Calculated properties

[DFT-PBEsol] K2Cs2SSe (P4mm): volume of the conventional unit cell = 229.2 Å³, number of atoms in the cell = 6
[DFT-PBEsol] NiSi (C2/m): cell volume V = 189.0 Å³, number of atoms in the cell = 16
[DFT-r2SCAN] Ca2Pd2Bi (C2/c): conventional cell volume (20 atoms) = 467.7 Å³
[DFT-PBEsol] Hf2ZrTiO8 (P2/m): cell volume V = 144.2 Å³, number of formula units Z = 1
[r2SCAN+SOC] NaAg2ScCl6 (R3): cell volume V (hexagonal axes) = 717.6 Å³, number of formula units Z = 3, volume per atom = 23.92 Å³
[r2SCAN+U] FeAl2SnO6 (P1): volume of the conventional unit cell = 98.90 Å³, number of formula units Z = 1, volume per atom = 9.890 Å³
[rev-vdW-DF2] Pb2SeS (P4mm): volume of the conventional unit cell = 115.3 Å³, number of formula units Z = 1
[PET-OMat-S (machine-learned potential)] Cu6InSb (P-6m2): volume of the conventional unit cell = 116.9 Å³, number of formula units Z = 1
[DFT (LDA)] NaLi2Au (Fm-3m): conventional cell volume (Z = 4) = 263.7 Å³
[DFT-r2SCAN] Ta3Mo4Re2Fe (P4/mmm): conventional cell volume = 157.4 Å³, number of atoms in the cell = 10
[CAM-B3LYP] CdHgZn5S7 (R3m): unit cell volume (hexagonal axes, Z = 3) = 907.7 Å³, volume per atom = 21.61 Å³
[SevenNet-0 (machine-learned potential)] K3NaS2 (P-4m2): cell volume = 192.0 Å³, number of formula units Z = 1
[PET-OMat-S (machine-learned potential)] In2NP (P3m1): cell volume = 84.12 Å³, number of atoms in the cell = 4
[DFT-PBEsol] LiFeNO4 (Pnma) (remark: not the ground state): unit cell volume = 253.3 Å³, number of atoms in the cell = 28
[r2SCAN+rVV10] Cu8Cd3RhSn4Te8Se8 (Imm2): cell volume V = 1684 Å³, number of atoms in the cell = 64
[DFT-r2SCAN] MgRhH (I4/mmm): unit cell volume (Z = 8) = 263.5 Å³